Simulation summary

[r²SCAN] HfSnSe₄ in Cmmm: volume of the unit cell = 320.1 Å³, number of formula units Z = 2, volume per atom = 26.67 Å³